Computed values

compound	symmetry	functional	unit cell volume (8 atoms) [Å³]	volume per atom [Å³]
Sr4AsPClBr	No. 10	LDA	234.0	29.25